Calculated properties

PBEsol gives orthorhombic NbPdSi (niobium palladium silicide) (Pnma) a cell volume of 177.8 Å³ and a number of atoms in the cell of 12.
r²SCAN gives VCo5Ni2 (Pmmm) a cell volume (8 atoms) of 87.60 Å³ and a volume per atom of 10.95 Å³.
HSE06 gives orthorhombic intermetallic NbRh (Cmmm) a cell volume (Z = 4) of 123.9 Å³ and a volume per atom of 15.49 Å³.
r²SCAN gives 2H-Si a cell volume of 80.47 Å³, a number of atoms in the cell of 4 and a volume per atom of 20.12 Å³.
rVV10 gives HfSTe (P-3m1) a cell volume of 160.2 Å³, a number of formula units Z of 2 and a volume per atom of 26.71 Å³.
vdW-DF-cx gives orthorhombic TaNbSe5 (tantalum niobium selenide) (Cmcm) a cell volume (28 atoms) of 1094 Å³.
PBEsol predicts that hexagonal intermetallic MoFe6Co (P-6m2) has a cell volume (Z = 1) of 84.31 Å³ and a volume per atom of 10.54 Å³.
PBEsol predicts that tetragonal intermetallic Au2AgZn (P4/mmm) has a cell volume (4 atoms) of 64.18 Å³.
PBE gives monoclinic intermetallic TiNb2Ni4Pt3 (Cm) a cell volume of 283.2 Å³ and a number of atoms in the cell of 20.
PBEsol predicts that rhombohedral TiO2 (titanium oxide) (R-3m) has a cell volume (hexagonal axes, 18 atoms) of 436.6 Å³ and a volume per atom of 24.26 Å³.
r²SCAN predicts that trigonal intermetallic PtRh (P-3m1) has a cell volume (4 atoms) of 58.48 Å³ and a volume per atom of 14.62 Å³.
r²SCAN+rVV10 predicts that monoclinic ordered Hg0.6Cd0.4Te (C2) has a cell volume of 693.4 Å³ and a number of atoms in the cell of 20.
r²SCAN gives Sc6GeS5 (C2/m) a cell volume of 438.5 Å³ and a number of formula units Z of 2.
MACE-MPA-0 (machine-learned potential) predicts that skutterudite Ru4EuP12 has a cell volume of 532.1 Å³ and a number of atoms in the cell of 34.
PET-OMat-S (machine-learned potential) gives orthorhombic Fe4Na4PAs3 (Pmm2) a cell volume of 210.8 Å³, a number of formula units Z of 1 and a volume per atom of 17.57 Å³.
HSE06+D3 gives As4Se3SBr4 (Cm) a cell volume of 663.5 Å³ and a number of atoms in the cell of 24.
PBE gives orthorhombic intermetallic SrSn4 (Cmcm) a cell volume (Z = 4) of 591.4 Å³.
vdW-DF2 gives CaAuZn3 (I4mm) a cell volume (Z = 2) of 220.1 Å³.
r²SCAN predicts that TaP (P-6m2) has a cell volume of 31.56 Å³, a number of atoms in the cell of 2 and a volume per atom of 15.78 Å³.
r²SCAN predicts that tetragonal NdMgSi2 (neodymium magnesium silicide) (I4_1/amd) has a cell volume of 665.9 Å³ and a number of atoms in the cell of 32.
r²SCAN+rVV10 gives triclinic GeSeS3 (P1) a cell volume (Z = 16) of 2002 Å³.
rVV10 gives C5H7N3O3 (P21/c) a cell volume of 653.4 Å³ and a number of atoms in the cell of 72.
PBEsol predicts that tetragonal ordered Mg0.8Zn0.2Se (I-4m2) has a cell volume of 507.3 Å³, a number of atoms in the cell of 20 and a volume per atom of 25.37 Å³.
LDA gives rhombohedral ordered In0.5Al0.5As0.5Sb0.5 (R3m) a cell volume (hexagonal axes, 12 atoms) of 334.7 Å³ and a volume per atom of 27.89 Å³.